Computed values

Compound	Symmetry	System	Functional	Maximum PF/τ at room temperature with a Seebeck coefficient of at least 100 μV/K in magnitude [×10¹⁰ W/(m K² s)]
trigonal La2TeS2	No. 164	holes	r²SCAN+SOC	6.2